{"formula": "1T-TaS2", "sg": "P-3m1", "case": "sheet, 4 layers", "xc": "rev-vdW-DF2", "density of states within about 0.2 eV of the Fermi level [states/eV per atom]": 0.505}
{"formula": "rocksalt InTe", "case": "-1% equibiaxial strain in (111)", "xc": "r²SCAN", "resistivity at 300 K [μΩ cm]": 23.5}